When CeGdSc2O6 (Pmc21) is calculated with r2SCAN+U, the cell volume V (Z = 2) is 256.6 Å³. We ran r²SCAN on Mg<sub>6</sub>N<sub>3</sub>I<sub>2</sub>Br (P-3m1) and found that its cell volume V (Z = 1) is 201.2 Å³. We ran r²SCAN on β-GaO(OH) (Pmn2<sub>1</sub>) and found that its cell volume V is 63.28 Å³ and its number of formula units Z is 2. When InAlO<sub>3</sub> (Pm-3m) is calculated with MS2, the cell volume V (5 atoms) is 49.14 Å³. When Sn<sub>5</sub>GeSi<sub>4</sub>C<sub>2</sub> (Cm) is calculated with r²SCAN, the cell volume V is 522.9 Å³ and the number of formula units Z is 2. We ran r2SCAN+rVV10 on Co<sub>2</sub>NbGa (Fm-3m) and found that its cell volume V is 206.1 Å³, its number of atoms in the cell is 16 and its volume per atom is 12.88 Å³. We ran r²SCAN on Hf<sub>2</sub>Mo<sub>2</sub>N (P4/nmm) and found that its cell volume V (30 atoms) is 453.3 Å³. We ran r²SCAN on CaZnGe (Pnma) and found that its cell volume V is 243.8 Å³ and its number of atoms in the cell is 12. We ran vdW-DF on NbWTe4 (P-6m2) and found that its cell volume V (6 atoms) is 177.1 Å³. We ran r²SCAN on UN<sub>2</sub> (I4<sub>1</sub>/acd) and found that its cell volume V (24 atoms) is 292.6 Å³. When PbSnO<sub>3</sub> (R-3) is calculated with r²SCAN, the cell volume V (hexagonal axes) is 522.4 Å³, the number of formula units Z is 6 and the volume per atom is 17.41 Å³. When Rh8Pd (I4/mmm) is calculated with r²SCAN, the cell volume V is 249.3 Å³ and the number of formula units Z is 2.